Simulation summary

## InSe on SnSe2
r2SCAN+rVV10 results
interlayer adhesion energy: 12.0 meV Å⁻²
vertical distance between the layers: 3.49 Å
interface dipole barrier: -0.0232 eV

## gallium selenide/SiH bilayer
r2SCAN+rVV10 results
interlayer adhesion energy: 8.12 meV Å⁻²
vertical distance between the layers: 2.75 Å
interface dipole barrier: 0.00734 eV

## tin diselenide/tungsten ditelluride bilayer
r2SCAN+rVV10 results
remark: unreliable, as it has next to no gap
interlayer adhesion energy: 15.26 meV Å⁻²
vertical distance between the layers: 3.681 Å
interface dipole barrier: 0.343 eV

## Mo0.5W0.5S2/germanium diiodide bilayer
r2SCAN+rVV10 results
interlayer adhesion energy: 13.39 meV Å⁻²
vertical distance between the layers: 3.589 Å
interface dipole barrier: 0.076 eV

## GeBi2Te4/gallium(II) sulfide bilayer
r2SCAN+rVV10 results
interlayer adhesion energy: 13.3 meV Å⁻²
vertical distance between the layers: 3.58 Å
interface dipole barrier: 0.00940 eV

## BiClTe/indium monoselenide bilayer
r2SCAN+rVV10 results
interlayer adhesion energy: 11.5 meV Å⁻²
vertical distance between the layers: 3.58 Å
interface dipole barrier: -0.0453 eV

## HfNCl on Sb2Te3
r2SCAN+rVV10 results
interlayer adhesion energy: 12.9 meV Å⁻²
vertical distance between the layers: 3.56 Å
interface dipole barrier: -0.0766 eV

## molybdenum diselenide/In2Se3-tet bilayer
r2SCAN+rVV10 results
interlayer adhesion energy: 14.5 meV Å⁻²
vertical distance between the layers: 3.51 Å
interface dipole barrier: 0.0186 eV